According to r²SCAN, Ta3Fe (space group P21/m) has a formation energy from the elements of 0.06 eV/atom.